Simulation summary

SrCaAl2Nb2O10 (Pc) by r²SCAN -> mass per unit volume 4.22 g/cc, energy relative to competing phases 25 meV/atom, cohesive energy Ec 6.48 eV atom⁻¹
LiSrCu (Pnma) by r²SCAN -> mass per unit volume 3.50 g/cc, energy relative to competing phases 78 meV/atom, cohesive energy Ec 2.39 eV atom⁻¹, N(EF) 0.40 per eV per atom
Mn6Fe7 (R-3m) by r²SCAN -> mass per unit volume 7.15 g/cc, energy relative to competing phases 34 meV/atom, cohesive energy Ec 3.97 eV atom⁻¹, N(EF) 0.52 per eV per atom
YZr2Te3 (C2/m) by r2SCAN+rVV10 -> mass per unit volume 7.03 g/cc, energy relative to competing phases 126 meV/atom, cohesive energy Ec 5.11 eV atom⁻¹, N(EF) 0.65 per eV per atom
SnSi5P6 (Cm) by r2SCAN+rVV10 -> mass per unit volume 2.865 g/cc, average nearest-neighbor distance ⟨dNN⟩ 2.285 Å, lattice constant a 6.202 Å, length of lattice vector b 10.74 Å, unit-cell parameter c 8.016 Å, angle β between the conventional lattice vectors a and c 104.9 degrees
a-Si24.2La8.7Y6.7O38N22.3 by a learned potential -> ρ_mass 4.178 g/cc, atom density 73.785 atoms/nm³, mean cation co-ordination number 5.138
a-Ti21.7Bi13.9O64.3 by r2SCAN+rVV10 (remark: a learned potential made the glass) -> dens. 6.21 g/cc
ErPt5 (P6/mmm) by PBEsol -> mass per unit volume 17.86 g/cc, average nearest-neighbor distance ⟨dNN⟩ 2.721 Å, lattice constant a 5.286 Å, unit-cell parameter c 4.390 Å, average distance from the Er site to its 18 nearest neighbors 3.308 Å
a-Hf25.1Al11.8O53.7N9.5 by r2SCAN+rVV10 (remark: a learned potential made the glass) -> mass density ρm 8.019 g/cc, Young's modulus of elasticity 157.521 GPa, mean number of nearest neighbours around a cation 5.649, average bond length 2.041 Å, formation energy -3.241 eV atom⁻¹
a-Sn19.8Ga10.5Al5.8O64 by r2SCAN+rVV10 (remark: a learned potential made the glass) -> dens. 5.81 g/cc
Ta3V7Si6 (P-62m) by r²SCAN -> mass per unit volume 7.97 g/cc
TaNbAsN (Pc) by r²SCAN -> mass per unit volume 9.201 g/cc, average nearest-neighbor distance ⟨dNN⟩ 2.161 Å, lattice constant a 4.846 Å, length of lattice vector b 4.995 Å, unit-cell parameter c 6.239 Å, angle β between the conventional lattice vectors a and c 119.9 degrees
RbAuO2 (Cmcm) by r²SCAN -> mass per unit volume 6.02 g/cc, energy relative to competing phases -114 meV/atom, cohesive energy Ec 3.32 eV atom⁻¹ [experimental value: density 6.2 g/cm³ (KCuO2 type, X-ray diffraction)]
Ir2Ag5 (C2/m) by r²SCAN -> mass per unit volume 13.27 g/cc, average nearest-neighbor distance ⟨dNN⟩ 2.696 Å, lattice constant a 9.428 Å, length of lattice vector b 3.948 Å, unit-cell parameter c 6.241 Å, angle β between the conventional lattice vectors a and c 95.45 degrees
Zr2Ir6B (Fm-3m) by r²SCAN -> mass per unit volume 17.01 g/cc, energy relative to competing phases -130 meV/atom, cohesive energy Ec 7.57 eV atom⁻¹, N(EF) 0.36 per eV per atom
amorphous germanium-arsenic-selenium (44 at.% Ge, 21 at.% As and 35 at.% Se) by r2SCAN+rVV10 (remark: a learned potential made the glass) -> mass density ρm 4.812 g/cc, Young's modulus of elasticity 35.281 GPa, average number of nearest neighbors per atom 3.090, average bond length 2.461 Å, formation energy -0.042 eV atom⁻¹
Au2Ti6N5 (R-3m) by r²SCAN -> mass per unit volume 8.49 g/cc, cohesive energy Ec 6.11 eV atom⁻¹, N(EF) 0.58 per eV per atom
a-Si28.8Ca9.6O50.5N11.1 by r2SCAN+rVV10 (remark: a learned potential made the glass) -> dens. 2.69 g/cc
a-IWO (In:W = 91:9) by r2SCAN+rVV10 (remark: a learned potential made the glass) -> mass density ρm 7.010 g/cc, Young's modulus of elasticity 105.482 GPa, mean number of nearest neighbours around a cation 5.661, average bond length 2.131 Å, formation energy -1.848 eV atom⁻¹
Sc2Ag3Sb3 (Im-3m) by r2SCAN+rVV10 -> mass per unit volume 7.77 g/cc, energy relative to competing phases 176 meV/atom, cohesive energy Ec 3.68 eV atom⁻¹, N(EF) 0.58 per eV per atom
amorphous silicon-antimony-tellurium (25 at.% Si, 7 at.% Sb and 68 at.% Te) by r2SCAN+rVV10 (remark: a learned potential made the glass) -> dens. 4.72 g/cc
TiSn2NbSe8 (P3m1) by r2SCAN+D3(BJ) -> mass per unit volume 5.786 g/cc, average nearest-neighbor distance ⟨dNN⟩ 2.640 Å, lattice constant a 3.682 Å, unit-cell parameter c 24.69 Å, average distance from the Se site to its 3 nearest neighbors 2.641 Å
Cr3MnAl2 (P4/mmm) by r²SCAN -> mass per unit volume 5.50 g/cc, energy relative to competing phases 57 meV/atom, cohesive energy Ec 3.62 eV atom⁻¹, N(EF) 0.38 per eV per atom
Ge3Sb4 (Fd-3m) by r²SCAN -> mass per unit volume 5.864 g/cc, average nearest-neighbor distance ⟨dNN⟩ 2.718 Å, lattice constant a 11.69 Å, average distance from the Sb site to its 4 nearest neighbors 2.801 Å
Fe6Ge2Si (P-62m) by r²SCAN -> mass per unit volume 7.72 g/cc, energy relative to competing phases 53 meV/atom, cohesive energy Ec 4.57 eV atom⁻¹, N(EF) 0.33 per eV per atom
Ni2Cu (Immm) by r²SCAN -> mass per unit volume 9.27 g/cc, energy relative to competing phases 60 meV/atom, cohesive energy Ec 4.34 eV atom⁻¹, N(EF) 1.15 per eV per atom
TiNb (Fd-3m) by PBEsol -> mass per unit volume 6.875 g/cc, average nearest-neighbor distance ⟨dNN⟩ 2.806 Å, lattice constant a 6.479 Å, average distance from the Ti site to its 8 nearest neighbors 2.806 Å
Aurivillius-phase calcium bismuth tantalate (Cmc21) by r2SCAN+rVV10 -> mass per unit volume 8.73 g/cc, energy relative to competing phases -31 meV/atom, cohesive energy Ec 6.21 eV atom⁻¹
LiMn2Al8 (Cm) by r²SCAN -> mass per unit volume 3.39 g/cc, energy relative to competing phases 40 meV/atom, cohesive energy Ec 3.51 eV atom⁻¹, N(EF) 0.44 per eV per atom
NaBaBr3 (Pnma) by r²SCAN -> mass per unit volume 4.10 g/cc, cohesive energy Ec 3.65 eV atom⁻¹
chalcopyrite zinc silicon diarsenide (I-42d) by r²SCAN -> mass per unit volume 4.71 g/cc, energy relative to competing phases -107 meV/atom, cohesive energy Ec 3.24 eV atom⁻¹ [experimental value: density 4.7 g/cm³ (chalcopyrite)]
amorphous germanium-arsenic-selenium (23 at.% Ge, 35 at.% As and 42 at.% Se) by r2SCAN+rVV10 (remark: a learned potential made the glass) -> dens. 4.43 g/cc